DFT results

| compound | symmetry | theory | result |
|---|---|---|---|
| Cs5As3O10 | C2 | r²SCAN+rVV10 | unit cell volume 793.8 Å³; number of atoms in the cell 36; volume per atom 22.05 Å³ |
| Mg3ZnO4 | Pm-3m | PBEsol+D3(BJ) | unit cell volume (8 atoms) 74.67 Å³ |
| rhombohedral TiF3 | - | HSE06+D3 | unit cell volume (hexagonal axes) 325.4 Å³; number of formula units Z 6; volume per atom 13.56 Å³ |
| CoCrO4 | I4_1md, tetragonal | DFT-r2SCAN | unit cell volume (Z = 4) 214.3 Å³; volume per atom 8.930 Å³ |
| HfZrTi2S4Se4 | C2/m, monoclinic | HSE06+D3(BJ) | unit cell volume 499.2 Å³; number of atoms in the cell 24 |
| Ti3TaGe2 | P2/m, monoclinic | DFT-r2SCAN | unit cell volume 96.08 Å³; number of formula units Z 1; volume per atom 16.01 Å³ |
| SrGeS2 | Pm | WC | unit cell volume (Z = 1) 91.33 Å³; volume per atom 22.83 Å³ |
| MgZnO2 | C2/m, monoclinic | DFT-PBEsol | unit cell volume 228.8 Å³; number of formula units Z 6; volume per atom 9.533 Å³ |
| K2PdH2 | I4/mmm | optB86b-vdW | unit cell volume 202.5 Å³; number of atoms in the cell 10; volume per atom 20.25 Å³ |
| Zr3In2Ga | P4/mmm, tetragonal | DFT-r2SCAN | unit cell volume (Z = 1) 125.1 Å³ |
| AgPd2Br5 | C2/c, monoclinic | r²SCAN+rVV10 | unit cell volume (32 atoms) 847.4 Å³ |
| RuFe2Ni | P4/mmm, tetragonal | DFT-PBE | unit cell volume 49.47 Å³; number of formula units Z 1; volume per atom 12.37 Å³ |